Crystal, Space group, Case, Theory, Remark, Result
LaNiPtSn2, "P21/m, #11", -, DFT (r2SCAN), -, unscreened plasma energy of free electrons 4.07 eV; least unscreened plasma energy over polarisations 2.96 eV; lowest plasmon 12.98 eV; plasmonic quality −ε1/ε2 at 633 nm 0.14; sunlight absorbed by an opaque piece 44 %; daylight through a 10 nm film 35 %
SrMgGe, "Pnma, #62", hole-type charge carriers, r²SCAN with spin–orbit coupling, "The undoped crystal's own electrons and holes change the coefficient by 10 μV/K or more up to 10¹⁹ per cm³ at 600 K and up to 10²⁰ at 900 K, and the second set's often at heavier doping and lower temperature too. Those values, of which some even have their sign reversed, hang on the gap, and on giving electrons and holes the same relaxation time. r2SCAN usually makes a gap too narrow. HSE06 gives these bands a gap of 0.35 eV", highest power factor over relaxation time (300 K) 5.3 ×10¹⁰ W/(m K² s); highest power factor over relaxation time (600 K) 18 ×10¹⁰ W/(m K² s); highest power factor over relaxation time (900 K) 32 ×10¹⁰ W/(m K² s)
BaAgN2, "P4/mmm, #123", -, DFT (PBEsol), -, volume 17 Å³/atom
Li3NbSe3Te, R3m, -, DFT (r2SCAN), without LO-TO splitting, highest zone-center phonon 403 cm-1
rhombohedral PdCoO2(01-12)/tetragonal Sr2Nb5O9(001), -, -, r²SCAN+rVV10, -, work of separation 1.71 J/m²; shortest distance across 2.04 Å; contact potential 2.22 eV
BaBAsO5, "P3121, #152", -, DFT (r2SCAN), -, mean phonon frequency (Ba) 100 cm-1; mean phonon frequency (B) 799 cm-1; mean phonon frequency (As) 333 cm-1; mean phonon frequency (O) 487 cm-1
Ba15MgSn8O32, "Cm, #8", -, r²SCANh, -, volume 16 Å³/atom
inverse Heusler Mn2NiGa, "F-43m, #216", -, DFT (r2SCAN), -, colour CIELAB (L*) 71; colour CIELAB (a*) 2; colour CIELAB (b*) -3; colour CIELAB (C*) 4